With r²SCAN+rVV10, we obtain for As4Ba3Li4 (110) (Immm) a VBM depth below vacuum of 2.52 eV.
With HSE06, we obtain for CsMnSe3Sm (021) (Cmcm) (half a plane of Sm termination above Se, from the bulk band edges) (remark: 4f levels left out) a VBM depth below vacuum of 4.54 eV.
With r²SCAN+U, we obtain for NiO4S (112) (Cmcm) (O termination above O, from the bulk band edges) a VBM depth below vacuum of 8.32 eV.
With HSE06, we obtain for the (10-10) surface of Ba3Zn3(TeO6)(PO4)2 (P321) (ending in O over Ba, from the bulk band edges) a VBM depth below vacuum of 6.57 eV.
With r2SCAN, we obtain for the (10-10) surface of BaPdO3 (P63mc) (4.9 Å film) a VBM depth below vacuum of 3.66 eV.
Calculations on the (11-20) surface of NaBS2 (R-3c) (ending in Na (out of Na2S) over NaS (out of Na2S) and S, from the bulk band edges) with r2SCAN yield a VBM depth below vacuum of 4.53 eV.
Calculations on Pb3SnTe4 (210) (Pm-3m) (half a plane of Pb2Te2 termination above PbSnTe2, from the bulk band edges) with HSE06 yield a VBM depth below vacuum of 4.15 eV.
With r²SCAN+rVV10, we obtain for C14H16CuN6S2 (110) (Cmc2_1) (H termination above H (out of H2S), C, 2 H, N, HS (out of H2S) and 2 C, from the bulk band edges) a VBM depth below vacuum of 5.19 eV.
With r²SCAN+D3(BJ), we obtain for an atomically thin sheet of HSe2Ta (R3m) (1-layer slab) a VBM depth below vacuum of 6.40 eV.
With r²SCAN+rVV10, we obtain for CaCdSe2 (010) (Pmn2_1) a VBM depth below vacuum of 6.57 eV.
With HSE06, we obtain for As2STe2 (10-17) (R-3m) (Te termination above As, from the bulk band edges) a VBM depth below vacuum of 5.34 eV.
With HSE06, we obtain for the (001) surface of BaAg2SnS4 (I222) (ending in Ag over 2 S, from the bulk band edges) a VBM depth below vacuum of 5.19 eV.